{"formula": "MgCdZn2Te4", "sg": "Cm", "xc": "PET-OMAD-S (machine-learned potential)", "unit cell volume [Å³]": 492.3, "number of formula units Z": 2}
{"formula": "TiNbCoAl3", "sg": "Amm2", "xc": "DFT-PBEsol", "unit cell volume (Z = 2) [Å³]": 175.4}
{"formula": "Sr2InSbN4", "sg": "C2/m", "xc": "PET-OMat-S (machine-learned potential)", "unit cell volume [Å³]": 237.7, "number of formula units Z": 2}
{"formula": "Zn3(BO3)As", "sg": "R3c", "xc": "DFT-r2SCAN", "unit cell volume (hexagonal axes, Z = 6) [Å³]": 647.5}
{"formula": "Rb2K2AuBr2Cl", "sg": "P2/m", "xc": "DFT (LDA)", "unit cell volume [Å³]": 273.3, "number of formula units Z": 1, "volume per atom [Å³]": 34.16}
{"formula": "Sc2Ni2GeTe", "sg": "I-42d", "xc": "DFT-r2SCAN", "unit cell volume (24 atoms) [Å³]": 423.6}
{"formula": "In2Te", "sg": "Cmcm", "xc": "DFT-PBEsol", "unit cell volume (12 atoms) [Å³]": 353.4}
{"formula": "CaSn", "sg": "Cmcm", "xc": "DFT-r2SCAN", "unit cell volume [Å³]": 242.6, "number of formula units Z": 4}